According to HSE06 + SOC, electrons in the conduction band of orthorhombic perovskite NaTaO₃ (Pnma) has a Seebeck coefficient (1e+18 cm⁻³ doping, 300 K) of -481 μV K⁻¹, a Seebeck coefficient (1e+19 cm⁻³ doping, 300 K) of -294 μV K⁻¹, a Seebeck coefficient (1e+20 cm⁻³ doping, 300 K) of -153 μV K⁻¹ and a Seebeck coefficient (1e+21 cm⁻³ doping, 300 K) of -65 μV K⁻¹.
At the HSE06 + SOC level, holes in Ba2InO3Cl (P4/nmm) shows a Seebeck coefficient (1e+18 cm⁻³ doping, 300 K) of 546 μV K⁻¹, a Seebeck coefficient (1e+19 cm⁻³ doping, 300 K) of 348 μV K⁻¹, a Seebeck coefficient (1e+20 cm⁻³ doping, 300 K) of 152 μV K⁻¹ and a Seebeck coefficient (1e+21 cm⁻³ doping, 300 K) of 23 μV K⁻¹.
At the r²SCAN + SOC level, positive charge carriers (holes) in Cu₂S (P4₃2₁2) (remark: The undoped crystal's own electrons and holes change the coefficient by 10 μV/K or more up to 10¹⁹ per cm³ at 900 K, and the second set's often at heavier doping and lower temperature too. Those values, of which some even have their sign reversed, hang on the gap, and on giving electrons and holes the same relaxation time. r2SCAN usually makes a gap too narrow) shows a Seebeck coefficient (1e+18 cm⁻³ doping, 300 K) of 683 μV K⁻¹, a Seebeck coefficient (1e+19 cm⁻³ doping, 300 K) of 485 μV K⁻¹, a Seebeck coefficient (1e+20 cm⁻³ doping, 300 K) of 295 μV K⁻¹ and a Seebeck coefficient (1e+21 cm⁻³ doping, 300 K) of 138 μV K⁻¹.
At the r²SCAN + SOC level, electrons in the conduction band of PrBi₂O₄Br (P4/mmm) shows a Seebeck coefficient (1e+18 cm⁻³ doping, 300 K) of -350 μV K⁻¹, a Seebeck coefficient (1e+19 cm⁻³ doping, 300 K) of -166 μV K⁻¹ and a Seebeck coefficient (1e+20 cm⁻³ doping, 300 K) of -49 μV K⁻¹.
According to r²SCAN + SOC, holes in BaSrTe2 (R-3m) has a Seebeck coefficient (1e+18 cm⁻³ doping, 300 K) of 471 μV K⁻¹, a Seebeck coefficient (1e+19 cm⁻³ doping, 300 K) of 277 μV K⁻¹, a Seebeck coefficient (1e+20 cm⁻³ doping, 300 K) of 111 μV K⁻¹ and a Seebeck coefficient (1e+21 cm⁻³ doping, 300 K) of 34 μV K⁻¹.
According to r²SCAN + SOC, electrons in the conduction band of Cu₂GaAlTe₄ (I-42m) (remark: The undoped crystal's own electrons and holes change the coefficient by 10 μV/K or more up to 10¹⁸ per cm³ at 600 K and up to 10¹⁹ at 900 K, and the second set's often at heavier doping and lower temperature too. Those values hang on the gap, and on giving electrons and holes the same relaxation time. r2SCAN usually makes a gap too narrow. HSE06 gives these bands a gap of 0.88 eV) has a Seebeck coefficient (1e+18 cm⁻³ doping, 300 K) of -360 μV K⁻¹, a Seebeck coefficient (1e+19 cm⁻³ doping, 300 K) of -176 μV K⁻¹ and a Seebeck coefficient (1e+20 cm⁻³ doping, 300 K) of -59 μV K⁻¹.
At the HSE06 + SOC level, positive charge carriers (holes) in 6H-RbMgH₃ shows a Seebeck coefficient (1e+18 cm⁻³ doping, 300 K) of 577 μV K⁻¹, a Seebeck coefficient (1e+19 cm⁻³ doping, 300 K) of 379 μV K⁻¹, a Seebeck coefficient (1e+20 cm⁻³ doping, 300 K) of 189 μV K⁻¹ and a Seebeck coefficient (1e+21 cm⁻³ doping, 300 K) of 60 μV K⁻¹.
At the HSE06 + SOC level, electrons in Ga2Te5 (Cc) shows a Seebeck coefficient (1e+18 cm⁻³ doping, 300 K) of -550 μV K⁻¹, a Seebeck coefficient (1e+19 cm⁻³ doping, 300 K) of -352 μV K⁻¹, a Seebeck coefficient (1e+20 cm⁻³ doping, 300 K) of -159 μV K⁻¹ and a Seebeck coefficient (1e+21 cm⁻³ doping, 300 K) of -15 μV K⁻¹.
According to HSE06 + SOC, positive charge carriers (holes) in B3 BeS has a Seebeck coefficient (1e+18 cm⁻³ doping, 300 K) of 557 μV K⁻¹, a Seebeck coefficient (1e+19 cm⁻³ doping, 300 K) of 361 μV K⁻¹, a Seebeck coefficient (1e+20 cm⁻³ doping, 300 K) of 185 μV K⁻¹ and a Seebeck coefficient (1e+21 cm⁻³ doping, 300 K) of 65 μV K⁻¹.
According to HSE06 + SOC, electrons in BaPt (P63/mmc) has a Seebeck coefficient (1e+18 cm⁻³ doping, 300 K) of -16 μV K⁻¹, a Seebeck coefficient (1e+19 cm⁻³ doping, 300 K) of -17 μV K⁻¹, a Seebeck coefficient (1e+20 cm⁻³ doping, 300 K) of -19 μV K⁻¹ and a Seebeck coefficient (1e+21 cm⁻³ doping, 300 K) of -25 μV K⁻¹.
According to r²SCAN + SOC, holes in Sr4CaS5 (I4/mmm) has a Seebeck coefficient (1e+18 cm⁻³ doping, 300 K) of 544 μV K⁻¹, a Seebeck coefficient (1e+19 cm⁻³ doping, 300 K) of 348 μV K⁻¹, a Seebeck coefficient (1e+20 cm⁻³ doping, 300 K) of 170 μV K⁻¹ and a Seebeck coefficient (1e+21 cm⁻³ doping, 300 K) of 59 μV K⁻¹.
According to r²SCAN + SOC, electrons in the conduction band of RbAl(NH₂)₄ (P4/n) has a Seebeck coefficient (1e+18 cm⁻³ doping, 300 K) of -384 μV K⁻¹, a Seebeck coefficient (1e+19 cm⁻³ doping, 300 K) of -196 μV K⁻¹ and a Seebeck coefficient (1e+20 cm⁻³ doping, 300 K) of -60 μV K⁻¹.
According to HSE06, positive charge carriers (holes) in PrCuSn (P6₃/mmc) has a Seebeck coefficient (1e+18 cm⁻³ doping, 300 K) of -7 μV K⁻¹, a Seebeck coefficient (1e+19 cm⁻³ doping, 300 K) of -7 μV K⁻¹, a Seebeck coefficient (1e+20 cm⁻³ doping, 300 K) of -7 μV K⁻¹ and a Seebeck coefficient (1e+21 cm⁻³ doping, 300 K) of -5 μV K⁻¹.
According to r²SCAN + SOC, electrons in La2Ti2SiO9 (C2/m) has a Seebeck coefficient (1e+18 cm⁻³ doping, 300 K) of -687 μV K⁻¹, a Seebeck coefficient (1e+19 cm⁻³ doping, 300 K) of -489 μV K⁻¹, a Seebeck coefficient (1e+20 cm⁻³ doping, 300 K) of -288 μV K⁻¹ and a Seebeck coefficient (1e+21 cm⁻³ doping, 300 K) of -74 μV K⁻¹.
At the r²SCAN + SOC level, positive charge carriers (holes) in HgZnSe₂ (I-42d) (remark: The undoped crystal's own electrons and holes change the coefficient by 10 μV/K or more up to 10¹⁸ per cm³ at 600 K and up to 10¹⁹ at 900 K, and the second set's often at heavier doping and lower temperature too. Those values, of which some even have their sign reversed, hang on the gap, and on giving electrons and holes the same relaxation time. r2SCAN usually makes a gap too narrow. HSE06 gives these bands a gap of 0.92 eV) shows a Seebeck coefficient (1e+18 cm⁻³ doping, 300 K) of 483 μV K⁻¹, a Seebeck coefficient (1e+19 cm⁻³ doping, 300 K) of 291 μV K⁻¹, a Seebeck coefficient (1e+20 cm⁻³ doping, 300 K) of 126 μV K⁻¹ and a Seebeck coefficient (1e+21 cm⁻³ doping, 300 K) of 49 μV K⁻¹.
At the r²SCAN + SOC level, electrons in the conduction band of Li₂SiO₃ (Cmc2₁) shows a Seebeck coefficient (1e+18 cm⁻³ doping, 300 K) of -419 μV K⁻¹, a Seebeck coefficient (1e+19 cm⁻³ doping, 300 K) of -227 μV K⁻¹ and a Seebeck coefficient (1e+20 cm⁻³ doping, 300 K) of -76 μV K⁻¹.
According to r²SCAN + SOC, electrons in the conduction band of PdPtS₂ (Pmmm) (remark: The undoped crystal's own electrons and holes change the coefficient by 10 μV/K or more up to 10¹⁹ per cm³ at 300 K, up to 10²⁰ at 600 K and up to 10²⁰ at 900 K, and the second set's often at heavier doping and lower temperature too. Those values, of which some even have their sign reversed, hang on the gap, and on giving electrons and holes the same relaxation time. r2SCAN usually makes a gap too narrow. HSE06 gives these bands a gap of 0.96 eV) has a Seebeck coefficient (1e+18 cm⁻³ doping, 300 K) of -93 μV K⁻¹, a Seebeck coefficient (1e+19 cm⁻³ doping, 300 K) of -293 μV K⁻¹, a Seebeck coefficient (1e+20 cm⁻³ doping, 300 K) of -134 μV K⁻¹ and a Seebeck coefficient (1e+21 cm⁻³ doping, 300 K) of -36 μV K⁻¹.
According to HSE06 + SOC, electrons in Mg2Ga2Se2S3 (P-3m1) has a Seebeck coefficient (1e+18 cm⁻³ doping, 300 K) of -291 μV K⁻¹, a Seebeck coefficient (1e+19 cm⁻³ doping, 300 K) of -122 μV K⁻¹ and a Seebeck coefficient (1e+20 cm⁻³ doping, 300 K) of -49 μV K⁻¹.
According to HSE06 + SOC, positive charge carriers (holes) in CuPt-ordered GaAlAs₂ has a Seebeck coefficient (1e+18 cm⁻³ doping, 300 K) of 455 μV K⁻¹, a Seebeck coefficient (1e+19 cm⁻³ doping, 300 K) of 264 μV K⁻¹, a Seebeck coefficient (1e+20 cm⁻³ doping, 300 K) of 111 μV K⁻¹ and a Seebeck coefficient (1e+21 cm⁻³ doping, 300 K) of 42 μV K⁻¹.
At the HSE06 + SOC level, holes in BaSb2O6 (P-31m) shows a Seebeck coefficient (1e+18 cm⁻³ doping, 300 K) of 800 μV K⁻¹, a Seebeck coefficient (1e+19 cm⁻³ doping, 300 K) of 602 μV K⁻¹, a Seebeck coefficient (1e+20 cm⁻³ doping, 300 K) of 404 μV K⁻¹ and a Seebeck coefficient (1e+21 cm⁻³ doping, 300 K) of 210 μV K⁻¹.
At the HSE06 + SOC level, electrons in the conduction band of GaAl₄P₅ (Imm2) shows a Seebeck coefficient (1e+18 cm⁻³ doping, 300 K) of -461 μV K⁻¹, a Seebeck coefficient (1e+19 cm⁻³ doping, 300 K) of -266 μV K⁻¹, a Seebeck coefficient (1e+20 cm⁻³ doping, 300 K) of -101 μV K⁻¹ and a Seebeck coefficient (1e+21 cm⁻³ doping, 300 K) of -30 μV K⁻¹.
At the r²SCAN + SOC level, electrons in Mg3CdO4 (Pmmm) shows a Seebeck coefficient (1e+18 cm⁻³ doping, 300 K) of -346 μV K⁻¹, a Seebeck coefficient (1e+19 cm⁻³ doping, 300 K) of -162 μV K⁻¹ and a Seebeck coefficient (1e+20 cm⁻³ doping, 300 K) of -45 μV K⁻¹.
At the HSE06 + SOC level, holes in Ba2PN3 (P-1) shows a Seebeck coefficient (1e+18 cm⁻³ doping, 300 K) of 623 μV K⁻¹, a Seebeck coefficient (1e+19 cm⁻³ doping, 300 K) of 426 μV K⁻¹, a Seebeck coefficient (1e+20 cm⁻³ doping, 300 K) of 243 μV K⁻¹ and a Seebeck coefficient (1e+21 cm⁻³ doping, 300 K) of 108 μV K⁻¹.
At the HSE06 + SOC level, electrons in ZnScF5 (C2/c) shows a Seebeck coefficient (1e+18 cm⁻³ doping, 300 K) of -438 μV K⁻¹, a Seebeck coefficient (1e+19 cm⁻³ doping, 300 K) of -246 μV K⁻¹, a Seebeck coefficient (1e+20 cm⁻³ doping, 300 K) of -94 μV K⁻¹ and a Seebeck coefficient (1e+21 cm⁻³ doping, 300 K) of -3 μV K⁻¹.
According to r²SCAN + SOC, electrons in TlTbS2 (R-3m) has a Seebeck coefficient (1e+18 cm⁻³ doping, 300 K) of -639 μV K⁻¹, a Seebeck coefficient (1e+19 cm⁻³ doping, 300 K) of -441 μV K⁻¹, a Seebeck coefficient (1e+20 cm⁻³ doping, 300 K) of -245 μV K⁻¹ and a Seebeck coefficient (1e+21 cm⁻³ doping, 300 K) of -81 μV K⁻¹.
At the r²SCAN + SOC level, electrons in the conduction band of hexagonal La₂O₃ (P-3m1) shows a Seebeck coefficient (1e+18 cm⁻³ doping, 300 K) of -664 μV K⁻¹, a Seebeck coefficient (1e+19 cm⁻³ doping, 300 K) of -467 μV K⁻¹, a Seebeck coefficient (1e+20 cm⁻³ doping, 300 K) of -280 μV K⁻¹ and a Seebeck coefficient (1e+21 cm⁻³ doping, 300 K) of -126 μV K⁻¹.
According to HSE06 + SOC, positive charge carriers (holes) in Cu₄TiSe₄ (I-42m) has a Seebeck coefficient (1e+18 cm⁻³ doping, 300 K) of 565 μV K⁻¹, a Seebeck coefficient (1e+19 cm⁻³ doping, 300 K) of 370 μV K⁻¹, a Seebeck coefficient (1e+20 cm⁻³ doping, 300 K) of 200 μV K⁻¹ and a Seebeck coefficient (1e+21 cm⁻³ doping, 300 K) of 99 μV K⁻¹.
At the HSE06 + SOC level, electrons in the conduction band of B32 NaIn shows a Seebeck coefficient (1e+18 cm⁻³ doping, 300 K) of -14 μV K⁻¹, a Seebeck coefficient (1e+19 cm⁻³ doping, 300 K) of -14 μV K⁻¹, a Seebeck coefficient (1e+20 cm⁻³ doping, 300 K) of -15 μV K⁻¹ and a Seebeck coefficient (1e+21 cm⁻³ doping, 300 K) of -19 μV K⁻¹.
At the HSE06 + SOC level, electrons in the conduction band of Cd₂Zn₂TeSe₃ (C2) shows a Seebeck coefficient (1e+18 cm⁻³ doping, 300 K) of -226 μV K⁻¹, a Seebeck coefficient (1e+19 cm⁻³ doping, 300 K) of -78 μV K⁻¹ and a Seebeck coefficient (1e+20 cm⁻³ doping, 300 K) of -21 μV K⁻¹.
At the HSE06 + SOC level, positive charge carriers (holes) in Zr₂NiAs₂ (P6₃/mmc) shows a Seebeck coefficient (1e+18 cm⁻³ doping, 300 K) of -13 μV K⁻¹, a Seebeck coefficient (1e+19 cm⁻³ doping, 300 K) of -13 μV K⁻¹ and a Seebeck coefficient (1e+20 cm⁻³ doping, 300 K) of -12 μV K⁻¹.
According to r²SCAN + SOC, positive charge carriers (holes) in Ag₃TaTe₄ (P-43m) has a Seebeck coefficient (1e+18 cm⁻³ doping, 300 K) of 474 μV K⁻¹, a Seebeck coefficient (1e+19 cm⁻³ doping, 300 K) of 280 μV K⁻¹, a Seebeck coefficient (1e+20 cm⁻³ doping, 300 K) of 118 μV K⁻¹ and a Seebeck coefficient (1e+21 cm⁻³ doping, 300 K) of 44 μV K⁻¹.
At the r²SCAN + SOC level, electrons in Ca3SnH2 (Cmcm) (remark: The undoped crystal's own electrons and holes change the coefficient by 10 μV/K or more up to 10¹⁸ per cm³ at 600 K and up to 10¹⁹ at 900 K, and the second set's often at heavier doping and lower temperature too. Those values hang on the gap, and on giving electrons and holes the same relaxation time. r2SCAN usually makes a gap too narrow. HSE06 gives these bands a gap of 0.51 eV) shows a Seebeck coefficient (1e+18 cm⁻³ doping, 300 K) of -372 μV K⁻¹, a Seebeck coefficient (1e+19 cm⁻³ doping, 300 K) of -184 μV K⁻¹ and a Seebeck coefficient (1e+20 cm⁻³ doping, 300 K) of -55 μV K⁻¹.